Computed values

Q: What does PET-OMAD-S (machine-learned potential) give for Ge2Sn4Se5Te (space group P3m1)?
A: The conventional cell volume (Z = 1) is 305.8 Å³.

Task: estimate the r2SCAN result for tetragonal Ta6CrRu (space group No. 139).
Answer: conventional cell volume (16 atoms) 265.6 Å³

Q: What does LDA give for Na7LiSe4 (space group P-43m)?
A: The unit cell volume is 285.9 Å³ and the number of formula units Z is 1.

Q: What does PBEsol give for triclinic MoW8Ir3Pt3Al9 (space group No. 1)?
A: The unit-cell volume is 359.5 Å³ and the number of atoms in the cell is 24.

Task: estimate the vdW-DF-cx result for fluorite-type CoSi2 (space group Fm-3m).
Answer: cell volume V (12 atoms) 153.7 Å³

Q: What does r²SCAN0 give for trigonal Sr24Hf5WO36 (space group No. 147)?
A: The unit cell volume (Z = 1) is 1016 Å³ and the volume per atom is 15.40 Å³.

Q: What does r²SCAN+D3(BJ)-ATM give for orthorhombic ordered Hf1.5Ti1.5In (space group No. 21)?
A: The volume of the conventional unit cell (16 atoms) is 315.3 Å³.

Task: estimate the rev-vdW-DF2 result for monoclinic Mo3WSe8 (space group No. 8).
Answer: cell volume V 493.5 Å³ and number of formula units Z 2

Q: What does HSE06 give for cubic YRu (space group No. 221)?
A: The unit-cell volume is 38.74 Å³ and the number of atoms in the cell is 2.

Task: estimate the HSE06 result for tetragonal BaGaAlSe4 (space group No. 125).
Answer: unit-cell volume 411.3 Å³ and number of formula units Z 2

Q: What does LDA give for tetragonal Au2HgSiTe4 (space group No. 121)?
A: The unit cell volume (16 atoms) is 469.2 Å³.

Q: What does r2SCAN give for tetragonal Cs4SiBr3 (space group No. 111)?
A: The unit cell volume (32 atoms) is 1528 Å³ and the volume per atom is 47.76 Å³.

Q: What does PET-MAD-S 1.6 (machine-learned potential) give for rhombohedral ZrVN2 (space group No. 166)?
A: The conventional cell volume (hexagonal axes, Z = 3) is 124.6 Å³.

Q: What does MACE-MPA-0 (machine-learned potential) give for ordered Hf0.5Zr0.5O2 (space group No. 119)?
A: The cell volume V is 175.6 Å³, the number of atoms in the cell is 12 and the volume per atom is 14.63 Å³.

Task: estimate the PBEsol result for cubic Ba4S3Se (space group No. 221).
Answer: unit cell volume 260.9 Å³ and number of formula units Z 1

Task: estimate the PBEsol result for tetragonal WRuN (space group No. 129).
Answer: volume of the unit cell 68.08 Å³ and number of formula units Z 2

Q: What does MACE-MPA-0+D3(BJ) (machine-learned potential) give for tetragonal Cu2ZnI4 (space group No. 121)?
A: The conventional cell volume is 421.8 Å³ and the number of atoms in the cell is 14.

Task: estimate the GFN1-xTB (tight binding) result for ε-titanium(II) oxide.
Answer: cell volume (6 atoms) 60.59 Å³

Task: estimate the HSEsol result for K3NaN4F2 (space group Cm).
Answer: volume of the unit cell (20 atoms) 328.0 Å³ and volume per atom 16.40 Å³

Q: What does PBEsol give for tetragonal Ta2WTi2 (space group No. 107)?
A: The unit cell volume (Z = 2) is 166.2 Å³.

Task: estimate the r2SCAN result for Li3Mg2NpO6 (space group C2/m).
Answer: cell volume V 246.5 Å³, number of atoms in the cell 24 and volume per atom 10.27 Å³

Q: What does PBEsol+D3(BJ) give for monoclinic Cu2Ga2S3Te (space group No. 5)?
A: The unit cell volume is 317.0 Å³ and the number of formula units Z is 2.

Task: estimate the HSE06 result for monoclinic BiCu3Se4 (space group No. 8).
Answer: volume of the unit cell 353.1 Å³ and number of formula units Z 2

Q: What does r2SCAN give for trigonal Zr2Au2C (space group No. 164)?
A: The unit cell volume (Z = 1) is 87.90 Å³.

Q: What does AM05 give for CoNi (space group Pm-3m)?
A: The unit cell volume (Z = 1) is 21.16 Å³.

Task: estimate the PET-OMat-S (machine-learned potential) result for TiNb2TaC4 (space group Pmm2).
Answer: conventional cell volume (8 atoms) 88.79 Å³ and volume per atom 11.10 Å³

Q: What does PET-OMAD-S (machine-learned potential) give for Y6PdCu5 (space group Cmmm)?
A: The conventional cell volume (24 atoms) is 484.4 Å³.

Task: estimate the SevenNet-0 (machine-learned potential) result for tetragonal NbZn (space group No. 129) (remark: doubtful: it relaxed to a cell whose proportions differ from the given one's by over 8%).
Answer: unit cell volume 67.59 Å³ and number of atoms in the cell 4

Q: What does r2SCAN give for BeWO4 (space group F-43m)?
A: The conventional cell volume (Z = 4) is 476.6 Å³.

Task: estimate the PET-OMAD-S (machine-learned potential) result for PbSiO3 (space group Pm-3m).
Answer: unit cell volume 50.95 Å³ and number of atoms in the cell 5

Task: estimate the rev-vdW-DF2 result for RuBi4Cl2 (space group I4/m).
Answer: unit-cell volume 827.0 Å³, number of formula units Z 4 and volume per atom 29.54 Å³

Q: What does PBEsol give for rhombohedral CrNbCN (space group No. 160)?
A: The cell volume V (hexagonal axes) is 116.7 Å³ and the number of atoms in the cell is 12.